First-principles data

In2Si2S5O [Cm] was studied in SevenNet-l3i5 (machine-learned potential), where its cell volume V equals 419.4 Å³ and its number of formula units Z equals 2.